First-principles data

r2SCAN+rVV10 gives AgCaAs in P-62m a crystal density of 5.86 g/cm³, a signed distance to the hull of all other phases (positive above) of -45 meV/atom, an atomization energy per atom of 3.72 eV/atom and a density of states at the Fermi energy of 0.00 per eV per atom. DFT (PBE) predicts that Gd9C2O6Cl2 in R-3m has a crystal density of 7.99 g/cm³, a signed distance to the hull of all other phases (positive above) of 93 meV/atom, an atomization energy per atom of 5.90 eV/atom and a density of states at the Fermi energy of 0.35 per eV per atom. DFT (r2SCAN) gives D03 Mg3La a crystal density of 3.33 g/cm³, a signed distance to the hull of all other phases (positive above) of -24 meV/atom, an atomization energy per atom of 2.42 eV/atom and a density of states at the Fermi energy of 0.47 per eV per atom. DFT (r2SCAN) gives MgZrC3N6 in P6_322 a crystal density of 2.60 g/cm³ and an atomization energy per atom of 5.98 eV/atom.